Calculated properties

crystal  space group  functional  remark  magnetic moment [μB/formula unit]
monoclinic Cl5Cs3Ni  C2/m  r²SCAN+U  -  0.00
tetragonal CaCoGe2Mn  I-4m2  mBEEF  doubtful: the run may have ended in a false, metastable or unconverged electronic or spin state  4.50
orthorhombic Re4Si2Y  Cmmm  DFT-r2SCAN  -  0.00
cubic NbPo4Tl3  I-43m  r²SCAN+rVV10  -  0.00
monoclinic Cu4NaO12Te2Tl3  C2/m  r²SCAN+U  -  0.00
tetragonal LaO4SrV  I4mm  DFT-r2SCAN  -  0.00
rutile CrO2  P42/mnm  DFT-r2SCAN  -  2.00
MoWOF8  Cm  r²SCAN+rVV10  another spin order may be lower  2.00
hexagonal GeNiSr  P63/mmc  DFT-r2SCAN  -  0.00
tetragonal Ca2N2Zn  I4/mmm  DFT-r2SCAN  -  0.00
rhombohedral Cd3CoNiO6  R-3c  PBE+U  another spin order may be lower  1.00
SrMn2P2  P-3m1  DFT-HSE06  doubtful: it relaxed to a cell whose proportions differ from the given one's by over 8%; other calculations of this phase find no net moment  10.00
cubic AlRhRuV  F-43m  DFT-r2SCAN  -  0.99
hexagonal P5Sc4Ti  P63/mmc  DFT-r2SCAN  the magnetic order is undecided  0.45
monoclinic BeF6Sn  P21/c  r²SCAN+rVV10  -  0.00
rhombohedral Fe11O17Rb  R3m  PBE+U  another spin order may be lower  4.99
tetragonal CdMnSe2  I-42d  r²SCAN+rVV10  -  0.00
monoclinic Mo2S3  P21/m  DFT-r2SCAN  the magnetic order is undecided  0.1
tetragonal Fe6PbSi  P4/mmm  PBEsol+SOC  -  11.57
monoclinic Fe2Nb4O13  C2/m  DFT-HSE06  -  0.00
trigonal Cu2RbSb2Y  P-3m1  DFT-r2SCAN  -  0.00
trigonal Te2V  P-3m1  LDA+SOC  other calculations of this phase find no net moment  0.97
tetragonal Mg2SSe  P-4m2  DFT-HSE06  -  0.00
Rb3Mn6As5  P4mm  r²SCAN+rVV10  -  0.00
VGaO3  R32  DFT (LDA)  another spin order may be lower  2.0
Fe4PdMn4  I4/mmm  mBEEF  another spin order may be lower  27.57
defect chalcopyrite Ga2HgSe4  I-4  r²SCAN+rVV10  -  0.00
monoclinic O7P2V  P21/c  DFT-PBEsol  -  1.0
tetragonal CoRh7  I4/mmm  WC  -  0.00
orthorhombic AlCoCuNi  Pmmm  HSEsol  another spin order may be lower  1.50
rhombohedral B2BaHfO6  R-3c  DFT-r2SCAN  -  0.00
triclinic BeF6Ni  P-1  DFT-r2SCAN  -  0.00